compound  symmetry  method  ⟨d⟩ from the Tl site to its 12 NNs [Å]
Sn₃Tl₇  C2/m, monoclinic  PBEsol  3.415